First-principles data

r2SCAN+U gives ZnCoO3 (space group C2/c) (300 K) a size of cubic forces relative to harmonic forces in per cent for classical thermal motion of 15, a four-phonon scattering as a percentage of all scattering of heat-carrying phonons of 7 and a percentage contribution of tunneling to thermal conductivity of 3.